Ir4GdMg (F-43m, No. 216) | PET-OMat-S (machine-learned potential) | unit cell volume (24 atoms): 420.7 Å³
CrGe2 (P6_222, No. 180) | r²SCAN | unit cell volume: 122.5 Å³ | number of formula units Z: 3 | volume per atom: 13.61 Å³